DFT results

Calculations on La2Cu4AlGe3 (space group P-4m2) with r²SCAN yield a magnitude of e²qQ/h at the Al site of 11.0 MHz and a highest Al NQR frequency of 3.30 MHz.

With r²SCAN, we obtain for CaMg2SbN (space group P4/mmm) a magnitude of e²qQ/h at the Mg site of 19.6 MHz, a highest Mg NQR frequency of 5.88 MHz, an electric field gradient (EFG) V_zz at antimony nuclei of 18.2 ×10²¹ V/m², an EFG asymmetry (Sb) of 0.00, a magnitude of e²qQ/h at the Sb site of 239 MHz and a highest Sb NQR frequency of 71.8 MHz.

With r2SCAN+rVV10, we obtain for C14H16CuN2O6 (space group P21/c) a magnitude of e²qQ/h at the Cu site of 81.0 MHz and a highest Cu NQR frequency of 40.6 MHz.

Calculations on RbZnPuF6 (space group Imma) with r2SCAN+U yield a magnitude of e²qQ/h at the Zn site of 19.0 MHz and a highest Zn NQR frequency of 5.70 MHz.

Calculations on CaLa2Sb2 (space group P4/mbm) with r2SCAN+rVV10 yield a magnitude of e²qQ/h at the La site of 42.6 MHz, a highest La NQR frequency of 9.00 MHz, an electric field gradient (EFG) V_zz at antimony nuclei of 1.57 ×10²¹ V/m², an EFG asymmetry (Sb) of 0.48, a magnitude of e²qQ/h at the Sb site of 20.6 MHz and a highest Sb NQR frequency of 5.94 MHz.

Calculations on Pd6BiSb2 (space group P-62m) with r²SCAN yield a magnitude of e²qQ/h at the Sb site of 269 MHz and a highest Sb NQR frequency of 80.8 MHz.

Calculations on C7H13ClOPdS (space group P-1) with r2SCAN+rVV10 yield a magnitude of e²qQ/h at the S site of 29.2 MHz, a highest S NQR frequency of 15.6 MHz, an electric field gradient (EFG) V_zz at chlorine nuclei of -11.1 ×10²¹ V/m², an EFG asymmetry (Cl) of 0.56, a magnitude of e²qQ/h at the Cl site of 21.9 MHz and a highest Cl NQR frequency of 11.5 MHz.

With r2SCAN+rVV10, we obtain for MoTe4Br (space group P-1) a magnitude of e²qQ/h at the Br site of 131 MHz and a highest Br NQR frequency of 74.4 MHz.

Calculations on GdPaRu2 (space group P4/mmm) with r²SCAN yield a magnitude of e²qQ/h at the Ru site of 18.8 MHz and a highest Ru NQR frequency of 5.65 MHz.

Calculations on SrLaRh2O6 (space group Imm2) with r²SCAN yield a magnitude of e²qQ/h at the La site of 61.5 MHz, a highest La NQR frequency of 12.0 MHz, an electric field gradient (EFG) V_zz at rhodium nuclei of -4.30 ×10²¹ V/m² and an EFG asymmetry (Rh) of 0.39.

Calculations on calcium hafnium oxide (space group Imma) with r²SCAN yield a magnitude of e²qQ/h at the Hf site of 576 MHz and a highest Hf NQR frequency of 123 MHz.

Calculations on AcFePuO6 (space group P312) with r2SCAN+U yield a magnitude of e²qQ/h at the O site of 2.10 MHz and a highest O NQR frequency of 0.564 MHz.

With r²SCAN, we obtain for NaScGe2O6 pyroxene a magnitude of e²qQ/h at the Sc site of 5.87 MHz, a highest Sc NQR frequency of 1.23 MHz, an electric field gradient (EFG) V_zz at germanium nuclei of -7.06 ×10²¹ V/m², an EFG asymmetry (Ge) of 0.29, a magnitude of e²qQ/h at the Ge site of 33.4 MHz and a highest Ge NQR frequency of 5.54 MHz.

With r²SCAN, we obtain for Ba2Ca6Mg (space group C2/m) a magnitude of e²qQ/h at the Mg site of 1.95 MHz and a highest Mg NQR frequency of 0.583 MHz.

With r²SCAN, we obtain for ZrTaC2 (space group R-3m) a magnitude of e²qQ/h at the Ta site of 376 MHz, a highest Ta NQR frequency of 80.5 MHz, an electric field gradient (EFG) V_zz at carbon nuclei of -0.06 ×10²¹ V/m² and an EFG asymmetry (C) of 0.00.

With r²SCAN, we obtain for LaAu2Ga (space group P63/mmc) a magnitude of e²qQ/h at the Ga site of 20.8 MHz and a highest Ga NQR frequency of 10.4 MHz.

With r²SCAN, we obtain for NH4PdCl3 (space group P-4m2) a magnitude of e²qQ/h at the H site of 0.211 MHz and a highest H NQR frequency of 0.158 MHz.

Calculations on Y2BeAlBO7 (space group P21) with r²SCAN yield a magnitude of e²qQ/h at the Al site of 3.64 MHz, a highest Al NQR frequency of 1.03 MHz, an electric field gradient (EFG) V_zz at boron nuclei of -0.67 ×10²¹ V/m², an EFG asymmetry (B) of 0.69, a magnitude of e²qQ/h at the B site of 0.657 MHz and a highest B NQR frequency of 0.354 MHz.

With r2SCAN+U, we obtain for manganese(II) molybdate (space group Cmcm) a magnitude of e²qQ/h at the Mo site of 1.73 MHz and a highest Mo NQR frequency of 0.496 MHz.

With r²SCAN, we obtain for Ta2Mn3Ge (space group P63/mmc) a magnitude of e²qQ/h at the Mn site of 29.4 MHz, a highest Mn NQR frequency of 7.94 MHz, an electric field gradient (EFG) V_zz at germanium nuclei of -8.75 ×10²¹ V/m², an EFG asymmetry (Ge) of 0.00, a magnitude of e²qQ/h at the Ge site of 41.5 MHz and a highest Ge NQR frequency of 6.91 MHz.

Calculations on Y2Fe2Ga2C (space group C2/m) with r²SCAN yield a magnitude of e²qQ/h at the Ga site of 15.5 MHz, a highest Ga NQR frequency of 7.76 MHz, an electric field gradient (EFG) V_zz at carbon nuclei of -1.81 ×10²¹ V/m² and an EFG asymmetry (C) of 0.42.

Calculations on Nb4CoSi (space group P4/mcc) with r²SCAN yield a magnitude of e²qQ/h at the Co site of 20.9 MHz, a highest Co NQR frequency of 4.47 MHz, an electric field gradient (EFG) V_zz at silicon nuclei of 3.76 ×10²¹ V/m² and an EFG asymmetry (Si) of 0.00.

Calculations on La3CuGa3Ge2 (space group P-62m) with r²SCAN yield a magnitude of e²qQ/h at the Cu site of 8.60 MHz, a highest Cu NQR frequency of 4.30 MHz, an electric field gradient (EFG) V_zz at gallium nuclei of -4.65 ×10²¹ V/m², an EFG asymmetry (Ga) of 0.76, a magnitude of e²qQ/h at the Ga site of 19.2 MHz and a highest Ga NQR frequency of 10.5 MHz.

Calculations on KLaSiO4 (space group Pnma) with r²SCAN yield a magnitude of e²qQ/h at the La site of 79.9 MHz, a highest La NQR frequency of 16.0 MHz, an electric field gradient (EFG) V_zz at silicon nuclei of 0.27 ×10²¹ V/m² and an EFG asymmetry (Si) of 0.52.